{"formula": "Mg2TiFeRh4", "sg": "P4/mmm", "xc": "r²SCAN", "energy above the convex hull [meV atom⁻¹]": 14, "crystal binding energy relative to isolated atoms [eV atom⁻¹]": 4.93, "electronic density of states at the Fermi level N(E_F) [per eV per atom]": 0.20, "γ_bare [mJ/(mol K²)]": 3.84, "theoretical density [g/cm3]": 8.26}
{"formula": "SbVS4", "sg": "C2/m", "case": "ultrathin sheet, layer count 2", "xc": "PBEsol+DMFT", "Sommerfeld coefficient γ [mJ/(mol K²)]": 31.188}
{"formula": "GdTa7O19", "sg": "P-6c2", "xc": "r²SCAN", "constant-volume heat capacity at 50 K [J/(mol K)]": 84, "constant-volume heat capacity at 100 K [J/(mol K)]": 213, "constant-volume heat capacity at 200 K [J/(mol K)]": 400, "constant-volume heat capacity at 298 K [J/(mol K)]": 502, "constant-volume heat capacity at 600 K [J/(mol K)]": 618, "constant-volume heat capacity at 1000 K [J/(mol K)]": 651}
{"formula": "(110) VCo8 surface", "sg": "I4/mmm", "case": "5.2 Å thick film", "xc": "PBEsol+DMFT", "Sommerfeld coefficient γ [mJ/(mol K²)]": 140.85}